Calculated properties

DFT-r2SCAN gives B2 Ta1 Zr4 [Cmc21] a magnetic moment of 0.00 μB/formula unit.
DFT-r2SCAN predicts that Co1 Cr1 Mo1 O6 [P-421m] has a magnetic moment per formula unit of 3.00 μB.
DFT-HSE06 gives bismuth(III) oxide (Bi2O3) [Pbcn] a total magnetic moment per formula unit of 0.00 μB.
DFT-PBEsol gives F6 Li1 Mg2 Na1 [R3] a net magnetic moment of 0.00 μB/formula unit.
DFT-r2SCAN gives Ga2 Ge3 Ru1 Ti3 [I4mm] a magnetic moment of 0.00 μB/formula unit.
DFT (LDA) predicts that Al2 Co5 Ni1 [I4/mmm] (remark: another spin order may be lower) has a net moment of 5.87 μB/formula unit.
DFT-HSE06 gives Co1 Cu8 Ni1 [P2/m] (remark: another spin order may be lower) a net magnetisation of 2.95 μB per formula unit.
DFT-r2SCAN predicts that N16 Rh1 Y7 Zr8 [P-1] has a total magnetic moment of 0.00 μB/formula unit.